[HSE] Ag3Cs3Sb2 (R-3m): formation enthalpy = -0.41 eV per atom
[r²SCAN] Ni7Ta7B2P5 (Amm2): magnetic moment per atom = 0.00 μB per atom
[GGA-PBEsol] HgNa (Cmmm), wavelength: 800, thickness: 10: a* (CIE 1976 L*a*b*) = 0.00, b* component in CIE L*a*b* color space = 1, C* value in CIELAB colour space = 1, flat-surface solar absorptance = 26 %, luminous transmittance in daylight (10 nm film) = 39 %, hyperbolic bandwidth = 0.13 eV
[r²SCAN] GeSi3 (P3m1): unit-cell parameter a = 3.866 Å, cell parameter along the c axis = 6.391 Å, D_calc = 3.150 g/cm^3, average nearest-neighbor distance ⟨d_NN⟩ = 2.369 Å, minimum first-shell distance around Ge = 2.382 Å, longest Ge–X distance (X = first-shell neighbor) = 2.414 Å
[GGA-PBEsol] xenotime YPO4 (I41/amd): C33 = 364.2 GPa, C44 = 74.14 GPa, isotropic Poisson ratio (VRH) = 0.310, polycrystalline longitudinal elastic wave velocity v_l = 7.351 km/s, S-wave velocity of the polycrystalline material = 3.860 km/s, θ_D from elastic constants = 563.6 K
[HSE] BaHSeI (P63mc): calculated direct gap E_g^dir = 4.34 eV
[r²SCAN] Ru2La5 (C2/c): net transport spin polarization along the majority-spin direction = 0.0 %, lowest Drude plasma frequency in any crystal direction = 1.75 eV, largest principal plasma frequency = 2.17 eV, ρ_0λ = 30.8 10⁻¹⁶ Ω m², product of bulk resistivity and mean free path along the most favourable axis = 25.9 10⁻¹⁶ Ω m², resistivity scaling figure of merit ρ_0 × λ (worst axis) = 34.8 10⁻¹⁶ Ω m²
[r²SCAN] GaAlSb2 (C222): unit-cell parameter a = 3.191 Å, b-axis lattice constant = 7.664 Å, cell parameter along the c axis = 7.681 Å, D_calc = 6.015 g/cm^3, average nearest-neighbor distance ⟨d_NN⟩ = 2.811 Å